DFT results

When orthorhombic Ba2Ni2Zn (Immm) is calculated with r2SCAN meta-GGA, the colour CIELAB (L*) is 76, the colour CIELAB (a*) is 1, the colour CIELAB (b*) is 0.00 and the colour CIELAB (C*) is 1. We ran r2SCAN meta-GGA on orthorhombic CaAgAu2 (Pmmn) and found that its colour CIELAB (L*) is 90, its colour CIELAB (a*) is -2, its colour CIELAB (b*) is 6 and its colour CIELAB (C*) is 7.